Calculated properties

CaCoZnP (P4/nmm, No. 129) by r2SCAN -> cell volume (8 atoms) 145.7 Å³
Zn2Ni2O5 (P-1, No. 2) by r²SCAN+U -> unit cell volume 180.0 Å³, number of formula units Z 2, volume per atom 10.00 Å³
In2Al3AsSb4 (R3m, No. 160) by HSE06 -> conventional cell volume (hexagonal axes) 906.1 Å³, number of atoms in the cell 30
BaLaMn2O6 (P4/mmm) by r²SCAN+U -> volume of the conventional unit cell (Z = 1) 119.7 Å³
LuCuHgSe3 (R3m, No. 160) by PBE -> unit-cell volume (hexagonal axes, Z = 3) 462.1 Å³
ZnGa2 (P4/mmm, No. 123) by r2SCAN -> volume of the conventional unit cell (3 atoms) 51.66 Å³
IrCu2Al (I4/mmm, No. 139) by MACE-MPA-0 (machine-learned potential) -> unit-cell volume 105.1 Å³, number of atoms in the cell 8, volume per atom 13.14 Å³
GaN by LDA -> cell volume 44.32 Å³, number of atoms in the cell 4, volume per atom 11.08 Å³